{"formula": "vanadium niobium tungsten carbide (VNbWC₃)", "sg": "I4mm", "xc": "WC", "density of states within about 0.2 eV of the Fermi energy [states/eV per atom]": 0.478}
{"formula": "Ta3MoN2", "sg": "P3m1", "xc": "DFT (PBEsol)", "density of states within about 0.2 eV of the Fermi energy [states/eV per atom]": 0.500, "VRH shear modulus G [GPa]": 115.5, "isotropic Young's modulus in the Voigt–Reuss–Hill (VRH) scheme [GPa]": 305.3, "C11 [GPa]": 440.0, "C12 [GPa]": 140.3, "C13 [GPa]": 242.5}
{"formula": "ordered NbW₀.₂Mo₀.₈", "sg": "P4/mmm", "xc": "DFT (PBEsol)", "density of states within about 0.2 eV of the Fermi energy [states/eV per atom]": 0.638, "VRH shear modulus G [GPa]": 86.53, "isotropic Young's modulus in the Voigt–Reuss–Hill (VRH) scheme [GPa]": 231.3, "C11 [GPa]": 405.2, "C12 [GPa]": 155.4, "C13 [GPa]": 148.9}
{"formula": "calcium arsenide (CaAs)", "sg": "Fm3̄m", "xc": "MS-PBEl", "density of states within about 0.2 eV of the Fermi energy [states/eV per atom]": 1.666, "average v_F [10⁵ m/s]": 2.689, "total energy with respect to the P6̄2m structure [meV per atom]": 402.2}
{"formula": "VCuAl₂ intermetallic", "sg": "P4/mmm", "case": "on the lattice of VPtAl2", "xc": "HISS", "density of states within about 0.2 eV of the Fermi energy [states/eV per atom]": 0.176, "average v_F [10⁵ m/s]": 6.703}
{"formula": "barium cadmium antimonide (BaCd₂Sb)", "sg": "P4mm", "xc": "HISS", "density of states within about 0.2 eV of the Fermi energy [states/eV per atom]": 0.429, "average v_F [10⁵ m/s]": 5.122, "C11 [GPa]": 68.15, "C12 [GPa]": 14.75, "C13 [GPa]": 18.78, "C33 [GPa]": 46.45}
{"formula": "V₂Ta₂Mo₃ intermetallic", "sg": "C2/m", "xc": "LAK", "density of states within about 0.2 eV of the Fermi energy [states/eV per atom]": 0.709}
{"formula": "cobalt ruthenium nickel silicide (CoRuNiSi₆)", "sg": "P3m1", "xc": "OFR2", "density of states within about 0.2 eV of the Fermi energy [states/eV per atom]": 0.344}
{"formula": "Ti₄CoGa₃ intermetallic", "sg": "Pmm2", "xc": "DFT (PBEsol)", "density of states within about 0.2 eV of the Fermi energy [states/eV per atom]": 0.811}
{"formula": "hcp elemental gallium", "xc": "BEEF-vdW", "density of states within about 0.2 eV of the Fermi energy [states/eV per atom]": 0.404, "average v_F [10⁵ m/s]": 14.46, "orientationally averaged unscreened plasma frequency [eV]": 11.14, "ħω_p,ab [eV]": 10.89, "ħω_p,c [eV]": 11.63, "direction-averaged resistivity scaling figure of merit (ρ_0λ) [10⁻¹⁶ Ω m²]": 6.061}
{"formula": "NiAl4", "sg": "I4/m", "case": "-2.4% biaxial strain in the (001) plane", "xc": "DFT-LDA", "density of states within about 0.2 eV of the Fermi energy [states/eV per atom]": 0.411}
{"formula": "CoPt₂Pd₂ intermetallic", "sg": "I4mm", "xc": "LDA (VWN)", "density of states within about 0.2 eV of the Fermi energy [states/eV per atom]": 1.342, "spin polarization near the Fermi level [%]": -18.48, "largest local spin magnetic moment μ_spin [Bohr magnetons]": 1.958}
{"formula": "Co₂PtPd intermetallic", "sg": "P4/nmm", "xc": "DFT (r2SCAN)", "density of states within about 0.2 eV of the Fermi energy [states/eV per atom]": 0.702, "spin polarization near the Fermi level [%]": -59.17, "largest local spin magnetic moment μ_spin [Bohr magnetons]": 2.224, "orbital part of the moment on the most strongly magnetic element [Bohr magnetons]": 0.097}
{"formula": "Au₂CuSn intermetallic", "sg": "R3m", "case": "-1% biaxial strain in the (10-10) plane", "xc": "SG4", "density of states within about 0.2 eV of the Fermi energy [states/eV per atom]": 0.344, "average v_F [10⁵ m/s]": 9.625, "average in-plane stress (σ_xx + σ_yy)/2 (tensile > 0) [GPa]": -0.333}
{"formula": "AgYAl intermetallic", "sg": "P6₃/mmc", "xc": "DFT (r2SCAN)", "density of states within about 0.2 eV of the Fermi energy [states/eV per atom]": 0.513}
{"formula": "LaSrTeSe", "sg": "R3m", "xc": "DFT (r2SCAN)", "density of states within about 0.2 eV of the Fermi energy [states/eV per atom]": 0.478, "average v_F [10⁵ m/s]": 4.875}
{"formula": "YW2B6", "sg": "P6/mmm", "xc": "optB86b-vdW", "density of states within about 0.2 eV of the Fermi energy [states/eV per atom]": 0.435}
{"formula": "SnSiC₃", "sg": "R3̄m", "case": "on the lattice of GeSiC3", "xc": "SCAN", "density of states within about 0.2 eV of the Fermi energy [states/eV per atom]": 0.110}
{"formula": "IrPdZnSn intermetallic", "sg": "I4̄m2", "case": "(1 0 0)-oriented surface, 10.3 Å film", "xc": "r2SCAN+SOC", "density of states within about 0.2 eV of the Fermi energy [states/eV per atom]": 0.390}
{"formula": "Nb₄Ni intermetallic", "sg": "Fmmm", "xc": "DFT (PBEsol)", "density of states within about 0.2 eV of the Fermi energy [states/eV per atom]": 0.984, "VRH shear modulus G [GPa]": 58.05, "isotropic Young's modulus in the Voigt–Reuss–Hill (VRH) scheme [GPa]": 158.0, "Voigt-Reuss-Hill Poisson ratio ν_VRH": 0.361, "polycrystalline P-wave velocity [km/s]": 5.477, "polycrystalline shear wave velocity [km/s]": 2.554}
{"formula": "CrRu₂ intermetallic", "sg": "C2/m", "case": "+2.4% biaxial strain in the (001) plane", "xc": "BLYP", "density of states within about 0.2 eV of the Fermi energy [states/eV per atom]": 1.095}
{"formula": "copper aluminum selenide", "sg": "Cm", "case": "on the lattice of CuAlS2", "xc": "optB88-vdW", "density of states within about 0.2 eV of the Fermi energy [states/eV per atom]": 0.066}
{"formula": "B11 AuTi", "sg": "P4/nmm", "xc": "AM05", "density of states within about 0.2 eV of the Fermi energy [states/eV per atom]": 0.523, "average v_F [10⁵ m/s]": 3.964}
{"formula": "W2IrNi", "sg": "Pmm2", "xc": "r2SCAN+SOC", "density of states within about 0.2 eV of the Fermi energy [states/eV per atom]": 0.623, "average v_F [10⁵ m/s]": 4.222}